First-principles data

Calculations on anatase-type tin dioxide (space group I4₁/amd, No. 141) with r²SCAN yield a unit cell volume of 163.2 Å³ and a number of formula units Z of 4. With r²SCAN+D3(BJ), we obtain for OSSb₂Se (space group C2/m, No. 12) a unit cell volume of 456.2 Å³ and a number of formula units Z of 4. With PBE+D3, we obtain for B2 cesium iodide a unit cell volume (Z = 1) of 94.90 Å³ and a volume per atom of 47.45 Å³. With r²SCAN, we obtain for Bi3(Se2O5)(SeO3)3F (space group P21) a unit cell volume of 751.2 Å³ and a number of formula units Z of 2. Calculations on InOSr₃ (space group Pm-3m, No. 221) with BEEF-vdW yield a unit cell volume of 145.9 Å³, a number of formula units Z of 1 and a volume per atom of 29.17 Å³. Calculations on CCaRu (space group P4/nmm, No. 129) with PBEsol yield a unit cell volume (Z = 2) of 111.0 Å³. Calculations on BeLi₂P₂ (space group P-42₁m, No. 113) with r²SCAN yield a unit cell volume (10 atoms) of 141.7 Å³. Calculations on Mg2AgAlS4 (space group Aem2) with r²SCAN yield a unit cell volume (32 atoms) of 702.0 Å³. Calculations on Ca₆HfS₆Se₂ (space group Fm-3m, No. 225) with PBEsol yield a unit cell volume of 1452 Å³, a number of formula units Z of 4 and a volume per atom of 24.20 Å³. Calculations on Ga2In2AsSb3 (space group Cm) with PET-OMat-S (machine-learned potential) yield a unit cell volume (16 atoms) of 504.7 Å³. With r²SCAN, we obtain for Ca3Cu2O4Cl2 (space group I4/mmm) a unit cell volume of 316.8 Å³ and a number of formula units Z of 2. Calculations on Ba₂Bi₂OSe₄ (space group C2/m, No. 12) with r²SCAN yield a unit cell volume of 1112 Å³ and a number of atoms in the cell of 36. With PET-OMat-S (machine-learned potential), we obtain for HfTi7Si7Ge (space group Pm) a unit cell volume of 246.4 Å³ and a number of atoms in the cell of 16. Calculations on MnNi₃Pd (space group Cm, No. 8) with PET-OMat-S (machine-learned potential) yield a unit cell volume (10 atoms) of 122.3 Å³ and a volume per atom of 12.23 Å³. With r²SCAN+rVV10, we obtain for BiGeSbSe₄ (space group R3m, No. 160) a unit cell volume (hexagonal axes, Z = 3) of 552.7 Å³. With r²SCAN, we obtain for MnO₆SrW (space group P312, No. 149) a unit cell volume of 119.6 Å³ and a number of formula units Z of 1.